Computed values

According to PET-OMat-S (machine-learned potential), BiLiNa3Cs2As (space group Pm) has a unit cell volume (8 atoms) of 295.1 Å³.
According to DFT-LDA, germanium (Ge) has a unit cell volume of 178.7 Å³ and a number of atoms in the cell of 8.
According to PET-OMat-S (machine-learned potential), CdMnO2 (space group P4/mmm) (remark: not the ground state) has a unit cell volume of 50.73 Å³ and a number of formula units Z of 1.
At the CHGNet 0.3.0 (machine-learned potential) level, VCoO4 (space group Cmmm) shows a unit cell volume (Z = 2) of 120.1 Å³.
At the DFT (PBE) level, MoScF6 (space group P4/mbm) shows a unit cell volume of 269.6 Å³ and a number of formula units Z of 2.
At the DFT (PBE) level, Zn3Hg5S7Se (space group P3m1) shows a unit cell volume of 396.5 Å³ and a number of formula units Z of 1.
At the DFT (PBEsol) level, ZnNiRuSc (space group Pmmm) shows a unit cell volume of 54.98 Å³, a number of atoms in the cell of 4 and a volume per atom of 13.74 Å³.
According to DFT (PBE), TiHf2Si3 (space group P-3m1) has a unit cell volume of 109.4 Å³ and a number of atoms in the cell of 6.